Calculated properties

## KSeO4 (P-1, no. 2)
PBEsol results
calculated smallest valence-to-conduction band gap at the same k-point: 3.162 eV

## SrLaAuSTe2 (Cmcm, no. 63)
r²SCAN results
remark: without LO-TO splitting
highest phonon wavenumber at q = 0 (without LO–TO splitting): 235 cm^-1

## C4H3KO4 (Pbcm, no. 57)
r2SCAN+rVV10 results
mean Bader effective charge QB of K: 0.89 e
mean Bader effective charge QB of H: 0.27 e
mean Bader effective charge QB of C: 0.83 e
mean Bader effective charge QB of O: -1.26 e

## intermetallic Hf6CuIn2 (P-62m, no. 189)
r²SCAN results
CIELAB lightness L*: 79
a*: -1
CIELAB b* (+ yellow, − blue): 6
chroma C*: 6

## cesium plutonium zirconium telluride (Cs3Pu2ZrTe6) (C2/m, no. 12)
r2SCAN+rVV10 results
b-axis electron effective mass: 2.0 mₑ
electron effective mass in a direction tilted 8 degrees from the a axis: 3.1 mₑ
conduction-band effective mass at 8° from the normal to the (001) plane: 12 mₑ

## Ba2Mg3Al (R-3m)
r²SCAN results
Ba-5d N(EF) per eV per Ba atom: 1.28
Al-3p N(EF) per eV per Al atom: 0.63

## lithium scandium plutonium telluride (Li3ScPu2Te6) (C2/m, no. 12)
HSE06 results
calculated energy gap: 1.48 eV

## barium palladium sulfide (BaPd2S4) (P2_1/m, no. 11)
r²SCAN results
average volume per atom: 22.5 A^3/atom

## potassium tungsten fluoride (K2WF7) (C2/c, no. 15)
r2SCAN+U results
average volume of potassium atoms by Bader partitioning: 19.7 Å3
average volume of tungsten atoms by Bader partitioning: 9.3 Å3
average volume of fluorine atoms by Bader partitioning: 15.1 Å3

## intermetallic CoNi5Cu2 (I4/mmm, no. 139)
r²SCAN results
Co-3d N(EF) per eV per Co atom: 0.81
Ni-3d N(EF) per eV per Ni atom: 0.58
Cu-3d N(EF) per eV per Cu atom: 0.16

## magnesium oxide (MgO), Ti interstitial (Ti_i)
DD-RSH-CAM results
remark: further charges may be stable
ε(2+/+) − Ev: 6.71 eV
Ec − ε(2+/+): 1.86 eV

## Mo2Fe3Co (P63/mmc)
r²SCAN results
DOS(EF): 0.91 per eV per atom

## BeMnSi2O6 (C2/c)
r2SCAN+U results
average volume per atom: 10.8 A^3/atom

## Ru2Si/Si(001)
r2SCAN with HSE06 band edges results
electron barrier height: 0.690 eV
hole barrier height: 0.429 eV

## Ti2PtS4Se2 (C2/m, no. 12), on the lattice of Sn2PtS4Se2
rVV10 results
frequency of the lowest Γ-point optical mode (negative values denote imaginary frequencies): -47.39 cm^-1

## CdHg5S4Te2 (P3m1, no. 156), +3% uniaxial strain along [11-20], other dimensions held
PBEsol results
frequency of the lowest Γ-point optical mode (negative values denote imaginary frequencies): 16.13 cm^-1

## aluminum chromium tungsten oxide (AlCrW2O8) (P2/c, no. 13)
r2SCAN+U results
crystal density: 7.74 g/cc
energy relative to competing phases: 48 meV/atom

## Mn2Fe5Si8O24 (Pnnm, no. 58)
r2SCAN+U results
E_hull: 22 meV/atom
crystal density: 3.61 g/cc

## titanium aluminum antimonide (Ti5AlSb3) (P6_3/mcm, no. 193)
r²SCAN results
density of states at the Fermi energy including spin-orbit interaction: 0.57 per eV per atom

## Sc4AlC2Sb (P-6m2)
r²SCAN results
bare Drude plasma energy: 4.40 eV
lowest bare plasma energy over all polarisations: 0.45 eV
lowest volume plasmon energy Ep: 13.97 eV
negative of the ratio of the real to the imaginary part of the permittivity at 633 nm: 0.17
solar-weighted absorptance of an optically thick sample: 46 %
visible light transmittance of a 10 nm film: 39 %

## C2N2Se3 (Pnma), at 2 GPa
r2SCAN+D4 results
calculated energy gap: 2.03 eV

## Hg5S4Te (I-4m2, no. 119)
PET-OMAD-S (machine-learned potential) results
VRH shear modulus G: 13.21 GPa
VRH Young's modulus: 36.60 GPa
second-order elastic constant C11: 77.73 GPa
second-order elastic constant C12: 34.66 GPa
second-order elastic constant C13: 48.00 GPa
second-order elastic constant C33: 61.53 GPa

## intermetallic ScTi2Sn (Cmcm, no. 63)
r²SCAN results
CIELAB lightness L*: 80
a*: 0.00
CIELAB b* (+ yellow, − blue): 2
chroma C*: 2

## manganese zirconium telluride (Mn2ZrTe4) (C2/m, no. 12)
r2SCAN+rVV10 results
single-crystal elastic constant C44: 19.5 GPa
single-crystal elastic constant C55: 26.3 GPa
single-crystal elastic constant C66: 30.9 GPa
single-crystal elastic constant C15: 2.9 GPa
single-crystal elastic constant C25: 0.5 GPa
single-crystal elastic constant C35: 8.3 GPa

## Ag6InO8(NO3) (Fmm2, no. 42)
r²SCAN results
net magnetic moment μ: 0.00 μB per atom

## lanthanum gold tin sulfide (La3AuSnS7) (P6_3, no. 173)
r²SCAN results
pressure coefficient of the band gap dE_g/dP: 2.8 meV/GPa
calculated slope of Eg versus the natural logarithm of volume: -0.17 eV
calculated direct-gap volume deformation potential aV: -0.22 eV
incompressibility K: 62.0 GPa

## intermetallic CuInSn (P4/nmm, no. 129), (100) surface, 9.0 Å film
LDA results
remark: doubtful: it includes the strain energy of another functional's geometry
γ_surf: 0.75 J/m²

## Cu2CdSiSe3S (Pmn2_1, no. 31), temperature: 300
HSE06 results
largest principal value of the lattice thermal conductivity tensor at 300 K (HSE06, phonon BTE): 3.24 W/m-K
average lattice thermal conductivity without isotope scattering at 300 K from the Boltzmann transport equation using HSE06: 2.99 W/m-K
Γ_4ph/Γ_total of heat-carrying modes (300 K, BTE, HSE06): 13.3 %
mean free path above which phonons carry half of the heat at 300 K (Boltzmann transport, HSE06): 120.3 nm
κph(300 K) along a from HSE06 Boltzmann transport calculations: 3.18 W/m-K
lattice thermal conductivity along the b axis at 300 K from the Boltzmann transport equation with HSE06: 2.47 W/m-K

## chromium manganese iodide (CrMn2I6) (C2/m, no. 12), +1% biaxial strain in the (001) plane
r2SCAN+rVV10 results
lattice parameter a: 7.322 Å
lattice constant b: 4.094 Å
c lattice constant: 20.41 Å
crystal density: 5.015 g/cc
mean nearest-neighbor separation: 2.861 Å
minimum distance from Mn to its nearest neighbors: 2.897 Å

## Fe12SiB5 (I422)
r²SCAN results
net magnetic moment μ: 1.52 μB per atom

## HgCdAs2P2 (P4_1, no. 76)
r²SCAN results
compression modulus: 55 GPa

## intermetallic La2CoAl8 (P4/mmm, no. 123)
r²SCAN results
bare Drude plasma energy: 4.39 eV
lowest bare plasma energy over all polarisations: 2.61 eV
lowest volume plasmon energy Ep: 14.54 eV
solar-weighted absorptance of an optically thick sample: 40 %
visible light transmittance of a 10 nm film: 16 %
width of the hyperbolic frequency range: 0.00 eV